Simulation summary

Q: What does r2SCAN give for Au3InSr4 in Pmm2?
A: The field gradient Vzz (In) is 9.51 ×10²¹ V/m², the field gradient's asymmetry (In) is 0.03, the quadrupole coupling size (In) is 178 MHz and the highest NQR line (In) is 29.6 MHz.